DFT results

We ran r²SCAN+rVV10 on Mo2Te3S [P3m1] and found that its unit-cell volume is 141.0 Å³ and its number of formula units Z is 1.

When B11 TiAg [P4/nmm] is calculated with DFT-r2SCAN, the unit-cell volume (4 atoms) is 68.52 Å³.

We ran rev-vdW-DF2 on HfZrSnSe6 [P312] and found that its unit-cell volume is 231.3 Å³ and its number of formula units Z is 1.

We ran HSEsol on KMgBi [P4/nmm] and found that its unit-cell volume (6 atoms) is 196.7 Å³.